First-principles data

Crystal; Space group; System; expt.; Functional; Remark; Result
Hf3Be2Ge2; No. 71; -; -; r²SCAN; -; net magnetization 0.0 μ_B/atom
C24H20N6O2; No. 2; -; -; HSE06; -; "calculated minimum direct band gap 2.75 eV; bandgap calculated with spin–orbit coupling (SOC) 2.74 eV"
Y2Ni7Sn3; No. 64; -; -; r²SCAN; -; N(EF) with SOC 0.78 per eV per atom
LiNbO3; C2/c; -; LiNbO3 (R3c): density 4.64 g/cm³ (298 K); r²SCAN; -; "energy above the convex hull 54 meV atom⁻¹; cohesive energy (E_coh) 6.05 eV per atom; theoretical density 4.09 g cm⁻³"
ordered Cd0.4Hg0.6S0.2Te0.8; No. 8; neutral Cd_{Hg} center (site 2 of 3), 30-atom supercell, elemental reference states; -; r²SCAN+D3(BJ)-ATM; -; formation enthalpy -0.7 eV
C40 TaSi2; No. 180; -; -; r²SCAN; -; "Tc with μ* = 0.10 0.72 K; Tc with μ* = 0.16 0.00 K"
SrAuScS3; No. 11; -; -; r²SCAN; -; volume per atom 22 Å^3/atom
ZrTa3Ga2; No. 42; -; -; PET-OMat-S (machine-learned potential); -; lowest optical phonon frequency at Γ (imaginary shown as negative) 61.02 1/cm
KNpV2O8; No. 12; -; -; r²SCAN; -; "Nv at 300 K 1.1e+21 cm⁻³; energy separation to the next valence band of the same spin 0.39 eV; absolute energy difference between the majority- and minority-spin VBMs 1.48 eV"
AgZn2GaSe4; No. 121; V_{Ga} center; -; HSE06; further charges may be stable; "triple acceptor level (2-/3-) above Ev 1.55 eV; triple acceptor level (2-/3-) below Ec 0.29 eV"
ordered GeTe0.5Se0.5; No. 26; -; -; HSE06+SOC; -; "undoped electrical conductivity over relaxation time along the c axis at 300 K 0.00091 ×10¹⁸ per Ω m s; undoped electrical conductivity over relaxation time along the c axis at 600 K 0.10 ×10¹⁸ per Ω m s; undoped electrical conductivity over relaxation time along the c axis at 900 K 0.66 ×10¹⁸ per Ω m s"
PtCu3; No. 129; ε_biax = -2.4% in the (001) plane; -; PBEsol; doubtful; E_strain 6.396 meV atom⁻¹